La2OI3 (No. 12) by r2SCAN+rVV10 => ΔE_hull 61 meV per atom, E_coh 4.93 eV/atom, density 5.54 g/cm3, DFT+SOC formation energy -2.305 eV/atom
RbTlBiBr6 (P312) by r2SCAN+rVV10 => ΔE_hull 86 meV per atom, E_coh 2.61 eV/atom, density 4.65 g/cm3, DFT+SOC formation energy -0.932 eV/atom
PuU3Cs2O12 (No. 166) by r2SCAN+U => ΔE_hull 32 meV per atom, density 6.63 g/cm3
Mn(BF4)2 (Pnma) by r2SCAN+U => ΔE_hull 0.0 meV per atom, density 3.01 g/cm3
Cs2NaN3H6 (No. 84) by DFT-r2SCAN => ΔE_hull 0.0 meV per atom, E_coh 2.98 eV/atom, density 2.84 g/cm3
PbRb2I2F2 (No. 139) by r2SCAN+rVV10 => ΔE_hull 48 meV per atom, E_coh 3.39 eV/atom, density 5.11 g/cm3, DFT+SOC formation energy -1.990 eV/atom
Cs3As2Cl9 (No. 164) by r2SCAN+rVV10 => ΔE_hull 0.0 meV per atom, E_coh 3.05 eV/atom, density 3.49 g/cm3
CuCeCaSe3 (No. 63) by r2SCAN+rVV10 => ΔE_hull 38 meV per atom, E_coh 4.85 eV/atom, density 5.45 g/cm3
MoCdTlF7 (No. 63) by r2SCAN+U => ΔE_hull 0.0 meV per atom, density 5.82 g/cm3, DFT+SOC formation energy -2.539 eV/atom
PaRb12O7 (No. 148) by r2SCAN+rVV10 => ΔE_hull 33 meV per atom, E_coh 3.39 eV/atom, density 3.10 g/cm3, DFT+SOC formation energy -1.560 eV/atom
GdBaLiO3 (No. 63) by DFT-r2SCAN => ΔE_hull 0.0 meV per atom, E_coh 5.68 eV/atom, density 6.42 g/cm3
Sr3BN3 (No. 123) by DFT-r2SCAN => ΔE_hull 0.0 meV per atom, E_coh 4.82 eV/atom, density 4.27 g/cm3